DFT results

PBEsol predicts that PuGe3 (space group P4/mmm) has a net moment per formula unit of 0.00 μB.
r²SCAN predicts that Ba4Sr5B6N12 (space group P-43m) has a net moment per formula unit of 0.00 μB.
r²SCAN gives MgTa (space group Cmme) a net moment per formula unit of 0.00 μB.
HSE06 gives Fe5Co2Ni5 (space group C2/m) (remark: another spin order may be lower) a net moment per formula unit of 22.30 μB.
r2SCAN+rVV10 gives NaTl3Te2 (space group C2/m) a net moment per formula unit of 0.00 μB.
r2SCAN+rVV10 predicts that La12MgNi6 (space group Im-3) has a net moment per formula unit of 0.00 μB.
r2SCAN+rVV10 predicts that SrCaP2Se6 (space group R3) has a net moment per formula unit of 0.00 μB.
PBEsol predicts that VFe5C2 (space group P2_1) (remark: another spin order may be lower) has a net moment per formula unit of 3.57 μB.
PBE predicts that ScMnP (space group I4_1md) has a net moment per formula unit of 0.00 μB.
LAK gives V2AlO4 (space group Imma) (remark: other calculations of this phase find no net moment) a net moment per formula unit of 5.00 μB.
r²SCAN gives YZr12C8O8 (space group R-3m) a net moment per formula unit of 0.00 μB.
r²SCAN predicts that VMn4B2P (space group I4/mcm) has a net moment per formula unit of 8.33 μB.
PBE gives RhCoPd2 (space group C2/m) (remark: another spin order may be lower) a net moment per formula unit of 3.50 μB.
r2SCAN+rVV10 predicts that ThVO4Br (space group C2/m) has a net moment per formula unit of 0.00 μB.
PBE0 predicts that CrF3 (space group R-3c) (remark: in its own antiferromagnetic order) has a net moment per formula unit of 0.00 μB.
r²SCAN gives Ti4FeRh (space group P4/mmm) a net moment per formula unit of 0.19 μB.
r2SCAN+rVV10 gives DySCl (space group P2_1/c) (remark: 4f moments left out) a net moment per formula unit of 0.00 μB.
HSE06 predicts that magnesium tin nitride (space group Pbam) has a net moment per formula unit of 0.00 μB.
PBE+U predicts that Ag4VMn3O8 (space group P2/m) (remark: another spin order may be lower) has a net moment per formula unit of 14.00 μB.
r²SCAN gives MnCoFe6Pt2Ni6 (space group Cm) (remark: another spin order may be lower) a net moment per formula unit of 28.33 μB.
LDA predicts that TiAg (space group Pm-3m) (remark: another spin order may be lower) has a net moment per formula unit of 0.9 μB.
r²SCAN predicts that CsErSe4 (space group P4/nbm) (remark: not the ground state) has a net moment per formula unit of 2.94 μB.
r²SCAN gives TlGdSe2 (space group R-3m) a net moment per formula unit of 0.00 μB.
LDA predicts that CeIrCoO6 (space group P312) (remark: another spin order may be lower) has a net moment per formula unit of 1.90 μB.